{"formula": "tetragonal Ba₂IrPtGe", "sg": "P4/nmm, #129", "xc": "r2SCAN meta-GGA", "nearest-neighbour Ir–Ge distance [Å]": 2.50, "nearest-neighbour Ba–Pt distance [Å]": 3.08}
{"formula": "Li2ZnMnCl6", "sg": "R3", "xc": "r2SCAN+U", "nearest-neighbour Zn–Cl distance [Å]": 2.41, "nearest-neighbour Li–Cl distance [Å]": 2.47, "nearest-neighbour Mn–Cl distance [Å]": 2.50}
{"formula": "HfNb2Co9", "sg": "R-3m", "xc": "r2SCAN meta-GGA", "Co–Co nearest-neighbor distance [Å]": 2.37, "nearest-neighbour Hf–Co distance [Å]": 2.74, "nearest-neighbour Nb–Co distance [Å]": 2.76}
{"formula": "SrAgSb2", "sg": "Pnma", "xc": "r2SCAN+rVV10", "nearest-neighbour Ag–Sb distance [Å]": 2.81, "Sb–Sb nearest-neighbor distance [Å]": 2.92, "nearest-neighbour Sr–Sb distance [Å]": 3.37}
{"formula": "monoclinic K₂NaZnB₅O₁₀", "sg": "C2/c, #15", "xc": "r2SCAN meta-GGA", "nearest-neighbour B–O distance [Å]": 1.33, "nearest-neighbour Zn–O distance [Å]": 1.95, "nearest-neighbour Na–O distance [Å]": 2.42, "nearest-neighbour K–O distance [Å]": 2.61}
{"formula": "marrite (AgPbAsS₃)", "xc": "r2SCAN meta-GGA", "nearest-neighbour As–S distance [Å]": 2.27, "nearest-neighbour Ag–S distance [Å]": 2.47, "nearest-neighbour Pb–S distance [Å]": 2.84}
{"formula": "trigonal PaNpVO₆", "sg": "P3̄1c, #163", "xc": "r2SCAN meta-GGA", "nearest-neighbour V–O distance [Å]": 2.02, "nearest-neighbour Pa–O distance [Å]": 2.18, "nearest-neighbour Np–O distance [Å]": 2.28}
{"formula": "orthorhombic TiGaAl₄", "sg": "Cmc2₁, #36", "xc": "r2SCAN meta-GGA", "nearest-neighbour Ga–Al distance [Å]": 2.72, "nearest-neighbour Ti–Al distance [Å]": 2.75, "Al–Al nearest-neighbor distance [Å]": 2.79}